When Cs2AcBiSe4 (P2/m) is calculated with r2SCAN shifted to the HSE06 gap + SOC, the calculated absorption onset relative to the band gap is 0.30 eV, the direct absorption edge (α = 10 μm⁻¹) is 2.40 eV, the α at 589 nm (direct transitions only) is 0.98 per μm and the ideal solar cell efficiency for a 0.5 μm thick absorber with direct absorption only is 16.9 %.
We ran r2SCAN+U shifted to the HSE06 gap on monoclinic Ca₂CoScO₆ (P2₁/c) and found that its calculated absorption onset relative to the band gap is 0.09 eV, its direct absorption edge (α = 10 μm⁻¹) is 2.06 eV, its α at 589 nm (direct transitions only) is 13 per μm and its ideal solar cell efficiency for a 0.5 μm thick absorber with direct absorption only is 24.5 %.
When La2AuInTe5 (Cmc21) is calculated with r2SCAN+rVV10 shifted to the HSE06 gap, the calculated absorption onset relative to the band gap is 0.16 eV, the direct absorption edge (α = 10 μm⁻¹) is 1.66 eV, the α at 589 nm (direct transitions only) is 23 per μm and the ideal solar cell efficiency for a 0.5 μm thick absorber with direct absorption only is 22.8 %.
When monoclinic Sc₂OCl₂ (C2/m) is calculated with r2SCAN+rVV10 shifted to the HSE06 gap, the calculated absorption onset relative to the band gap is 0.04 eV, the direct absorption edge (α = 10 μm⁻¹) is 1.19 eV, the α at 589 nm (direct transitions only) is 26 per μm and the ideal solar cell efficiency for a 0.5 μm thick absorber with direct absorption only is 17.8 %.
We ran r2SCAN+rVV10 shifted to the HSE06 gap on monoclinic PbCPH₆Br₃ (Pm) and found that its calculated absorption onset relative to the band gap is 0.10 eV, its direct absorption edge (α = 10 μm⁻¹) is 3.21 eV, its α at 589 nm (direct transitions only) is 0.00 per μm and its ideal solar cell efficiency for a 0.5 μm thick absorber with direct absorption only is 11.4 %.
We ran r2SCAN shifted to the HSE06 gap on Li2CaPaSe4 (I-4m2) and found that its calculated absorption onset relative to the band gap is 0.28 eV, its direct absorption edge (α = 10 μm⁻¹) is 3.91 eV, its α at 589 nm (direct transitions only) is 0.19 per μm and its ideal solar cell efficiency for a 0.5 μm thick absorber with direct absorption only is 11.1 %.
When Li2YNpS4 (P2/m) is calculated with r2SCAN shifted to the HSE06 gap, the calculated absorption onset relative to the band gap is 0.22 eV, the direct absorption edge (α = 10 μm⁻¹) is 2.51 eV, the α at 589 nm (direct transitions only) is 2.8 per μm and the ideal solar cell efficiency for a 0.5 μm thick absorber with direct absorption only is 19.6 %.
We ran r2SCAN shifted to the HSE06 gap on orthorhombic K₃Cu₂O₄ (Cmcm) and found that its calculated absorption onset relative to the band gap is 0.05 eV, its direct absorption edge (α = 10 μm⁻¹) is 3.30 eV, its α at 589 nm (direct transitions only) is 0.00 per μm and its ideal solar cell efficiency for a 0.5 μm thick absorber with direct absorption only is 12.6 %.
We ran r2SCAN+U shifted to the HSE06 gap on orthorhombic NaFe₃O₅ (Pnnm) and found that its calculated absorption onset relative to the band gap is 0.53 eV, its direct absorption edge (α = 10 μm⁻¹) is 3.46 eV, its α at 589 nm (direct transitions only) is 0.00 per μm and its ideal solar cell efficiency for a 0.5 μm thick absorber with direct absorption only is 5.5 %.
We ran r2SCAN shifted to the HSE06 gap on RbKPtC2 (P3m1) and found that its calculated absorption onset relative to the band gap is 0.02 eV, its direct absorption edge (α = 10 μm⁻¹) is 1.78 eV and its ideal solar cell efficiency for a 0.5 μm thick absorber with direct absorption only is 28.1 %.
When triclinic Li₇Co₅O₁₂ (P1̄) is calculated with r2SCAN+U shifted to the HSE06 gap, the calculated absorption onset relative to the band gap is 0.07 eV, the direct absorption edge (α = 10 μm⁻¹) is 3.19 eV, the α at 589 nm (direct transitions only) is 0.00 per μm and the ideal solar cell efficiency for a 0.5 μm thick absorber with direct absorption only is 10.6 %.
We ran r2SCAN+rVV10 shifted to the HSE06 gap on rhombohedral MgIn₂Te₄ (R3̄m) and found that its calculated absorption onset relative to the band gap is 0.60 eV, its direct absorption edge (α = 10 μm⁻¹) is 2.66 eV, its α at 589 nm (direct transitions only) is 5.5 per μm and its ideal solar cell efficiency for a 0.5 μm thick absorber with direct absorption only is 20.6 %.
When monoclinic Na₂MnNpSe₄ (P2/m) is calculated with r2SCAN shifted to the HSE06 gap, the calculated absorption onset relative to the band gap is 0.15 eV, the direct absorption edge (α = 10 μm⁻¹) is 2.09 eV, the α at 589 nm (direct transitions only) is 11 per μm and the ideal solar cell efficiency for a 0.5 μm thick absorber with direct absorption only is 25.2 %.
When orthorhombic NaOsO₃ (Pnma) is calculated with r2SCAN shifted to the HSE06 gap, the calculated absorption onset relative to the band gap is 0.29 eV, the direct absorption edge (α = 10 μm⁻¹) is 2.09 eV, the α at 589 nm (direct transitions only) is 12 per μm and the ideal solar cell efficiency for a 0.5 μm thick absorber with direct absorption only is 21.4 %.
When orthorhombic CuInHfTe₂Se (Cmcm) is calculated with r2SCAN+rVV10 shifted to the HSE06 gap, the calculated absorption onset relative to the band gap is 0.26 eV, the direct absorption edge (α = 10 μm⁻¹) is 0.96 eV, the α at 589 nm (direct transitions only) is 29 per μm and the ideal solar cell efficiency for a 0.5 μm thick absorber with direct absorption only is 12.3 %.
We ran r2SCAN+U shifted to the HSE06 gap on monoclinic Ca₂NbMoO₆ (P2₁/c) and found that its calculated absorption onset relative to the band gap is 0.62 eV, its direct absorption edge (α = 10 μm⁻¹) is 2.70 eV, its α at 589 nm (direct transitions only) is 0.00 per μm and its ideal solar cell efficiency for a 0.5 μm thick absorber with direct absorption only is 9.7 %.
When rhombohedral Sr₃U₄N₉ (R3) is calculated with r2SCAN shifted to the HSE06 gap, the calculated absorption onset relative to the band gap is 0.10 eV, the direct absorption edge (α = 10 μm⁻¹) is 1.22 eV, the α at 589 nm (direct transitions only) is 5.3 per μm and the ideal solar cell efficiency for a 0.5 μm thick absorber with direct absorption only is 29.5 %.
When monoclinic TaNbFe₂Sb₂ (Pm) is calculated with r2SCAN shifted to the HSE06 gap, the calculated absorption onset relative to the band gap is 0.74 eV, the direct absorption edge (α = 10 μm⁻¹) is 2.46 eV, the α at 589 nm (direct transitions only) is 1.2 per μm and the ideal solar cell efficiency for a 0.5 μm thick absorber with direct absorption only is 12.6 %.
When triclinic C₁₃H₁₀BrClN₂PdS (P1̄) is calculated with r2SCAN+rVV10 shifted to the HSE06 gap, the calculated absorption onset relative to the band gap is 0.02 eV, the direct absorption edge (α = 10 μm⁻¹) is 2.54 eV, the α at 589 nm (direct transitions only) is 0.00 per μm and the ideal solar cell efficiency for a 0.5 μm thick absorber with direct absorption only is 15.5 %.
When rhombohedral KSmTe₂ (R3̄m) is calculated with r2SCAN+rVV10 shifted to the HSE06 gap (remark: 4f levels left out), the calculated absorption onset relative to the band gap is 0.91 eV, the direct absorption edge (α = 10 μm⁻¹) is 2.88 eV, the α at 589 nm (direct transitions only) is 0.00 per μm and the ideal solar cell efficiency for a 0.5 μm thick absorber with direct absorption only is 4.6 %.
When rhombohedral LiPmTe₂ (R3̄m) is calculated with r2SCAN+rVV10 shifted to the HSE06 gap (remark: 4f levels left out), the calculated absorption onset relative to the band gap is 1.31 eV, the direct absorption edge (α = 10 μm⁻¹) is 2.71 eV, the α at 589 nm (direct transitions only) is 0.00 per μm and the ideal solar cell efficiency for a 0.5 μm thick absorber with direct absorption only is 4.1 %.
We ran r2SCAN shifted to the HSE06 gap on Li4VTe3O12 (P2) and found that its calculated absorption onset relative to the band gap is 0.26 eV, its direct absorption edge (α = 10 μm⁻¹) is 3.25 eV, its α at 589 nm (direct transitions only) is 0.00 per μm and its ideal solar cell efficiency for a 0.5 μm thick absorber with direct absorption only is 5.2 %.
When monoclinic Na₂PbOsO₆ (C2/m) is calculated with r2SCAN shifted to the HSE06 gap, the calculated absorption onset relative to the band gap is 0.21 eV, the direct absorption edge (α = 10 μm⁻¹) is 0.91 eV, the α at 589 nm (direct transitions only) is 10 per μm and the ideal solar cell efficiency for a 0.5 μm thick absorber with direct absorption only is 11.8 %.
When trigonal CsAu₃S₂ (P3̄m1) is calculated with r2SCAN+rVV10 shifted to the HSE06 gap, the calculated absorption onset relative to the band gap is 0.09 eV, the direct absorption edge (α = 10 μm⁻¹) is 3.26 eV, the α at 589 nm (direct transitions only) is 0.00 per μm and the ideal solar cell efficiency for a 0.5 μm thick absorber with direct absorption only is 8.2 %.